Computed values

We ran DFT-PBEsol on YScN2 (P4/mmm) and found that its cell volume (Z = 1) is 51.37 Å³.
When ZnAgCuSiSTe3 (P1, #1) is calculated with PET-MAD-S 1.6 (machine-learned potential), the cell volume (Z = 1) is 205.9 Å³.
When Sc4As3Se (Pm-3m) is calculated with optB86b-vdW, the unit-cell volume (Z = 1) is 161.5 Å³.
We ran DFT (r2SCAN) on Mg8Ba3Ge6 (I4/mmm, #139) and found that its unit cell volume (34 atoms) is 849.7 Å³ and its volume per atom is 24.99 Å³.
We ran Hartree-Fock on Ga3In4P3As4 (R3m, #160) and found that its cell volume V (hexagonal axes, 42 atoms) is 1086 Å³ and its volume per atom is 25.86 Å³.
We ran DFT-PBEsol on A15 Nb3In and found that its unit cell volume is 145.0 Å³ and its number of formula units Z is 2.
We ran DFT (r2SCAN) on Al3Cu5Pt4 (P3m1, #156) and found that its unit cell volume is 161.7 Å³ and its number of atoms in the cell is 12.
We ran LAK on SnVTa (Imma, #74) and found that its cell volume is 217.6 Å³ and its number of atoms in the cell is 12.
When InScSi2O7 (C2, #5) is calculated with DFT-PBE, the unit cell volume (Z = 2) is 267.0 Å³ and the volume per atom is 12.14 Å³.
We ran r2SCAN+rVV10 on RhBiO (P4/nmm, #129) and found that its unit cell volume (6 atoms) is 98.52 Å³ and its volume per atom is 16.42 Å³.
When Al3BN4 (Cm) is calculated with r2SCAN+rVV10, the unit cell volume (Z = 2) is 148.0 Å³ and the volume per atom is 9.250 Å³.
We ran r2SCAN+rVV10 on SnSe2 (P21/c) and found that its volume of the unit cell is 1598 Å³ and its number of atoms in the cell is 48.
We ran MACE-MPA-0 (machine-learned potential) on Ga3AlSb3As (Pm) and found that its cell volume V is 226.2 Å³ and its number of formula units Z is 1.
We ran DFT (r2SCAN) on SnAgCu2 (P6_3/mmc, #194) and found that its volume of the unit cell (Z = 2) is 129.5 Å³.
We ran DFT (r2SCAN) on TaSi2P4 (P63/mmc) and found that its unit cell volume is 277.9 Å³ and its number of atoms in the cell is 14.
When AuAg2CsS2 (C2/c, #15) is calculated with DFT (r2SCAN), the unit cell volume (24 atoms) is 736.9 Å³ and the volume per atom is 30.70 Å³.
When Hg8S7Se (P3m1, #156) is calculated with DFT (LDA), the unit-cell volume is 401.7 Å³, the number of formula units Z is 1 and the volume per atom is 25.10 Å³.
When Mg7Gd (R-3m, #166) is calculated with DFT-PBE, the unit cell volume (hexagonal axes) is 581.8 Å³, the number of formula units Z is 3 and the volume per atom is 24.24 Å³.
When IrNi2InC (P4/mmm) is calculated with DFT-PBEsol, the cell volume V is 61.06 Å³ and the number of atoms in the cell is 5.
We ran r2SCAN+D3(BJ) on AlTlFr2F6 (Fm-3m, #225) and found that its cell volume (40 atoms) is 752.0 Å³ and its volume per atom is 18.80 Å³.
We ran DFT (r2SCAN) on Ga2In4As3Sb3 (C2, #5) and found that its unit cell volume is 709.1 Å³ and its number of atoms in the cell is 24.
When Mn2ZnTl3F9 (P-3m1, #164) is calculated with r2SCAN+U, the unit cell volume (Z = 1) is 222.4 Å³.
When PdCo3 (P-6m2, #187) is calculated with r2SCAN+rVV10, the unit cell volume (4 atoms) is 47.45 Å³.
We ran DFT (r2SCAN) on Mo2Nb2TiN5 (P3m1, #156) and found that its conventional cell volume is 103.1 Å³, its number of formula units Z is 1 and its volume per atom is 10.31 Å³.
When ZnCo2Fe (Fm-3m, #225) is calculated with vdW-DF-cx, the unit-cell volume (Z = 4) is 177.5 Å³.
When Zn3LuK2Ge3 (P3m1, #156) is calculated with DFT (r2SCAN), the unit cell volume is 221.7 Å³ and the number of formula units Z is 1.
We ran DFT-PBEsol on BiScO3 (bismuth scandate) (R3c, #161) and found that its cell volume (hexagonal axes) is 404.4 Å³ and its number of formula units Z is 6.
When ZrTaSi4 (Cm, #8) is calculated with DFT-PBEsol, the volume of the unit cell is 200.5 Å³, the number of formula units Z is 2 and the volume per atom is 16.71 Å³.
When Cu2SrGeSe4 (I222, #23) is calculated with DFT (r2SCAN), the volume of the conventional unit cell (Z = 2) is 386.9 Å³.
We ran DFT (r2SCAN) on AgPt2Cs (R-3m, #166) and found that its volume of the conventional unit cell (hexagonal axes) is 350.3 Å³ and its number of atoms in the cell is 12.
When AgGa7 (Fm-3m) is calculated with PET-OMat-S (machine-learned potential), the cell volume V (Z = 4) is 602.1 Å³ and the volume per atom is 18.82 Å³.
We ran SevenNet-l3i5 (machine-learned potential) on AlInSb2 (P3m1, #156) and found that its cell volume V is 132.5 Å³ and its number of formula units Z is 1.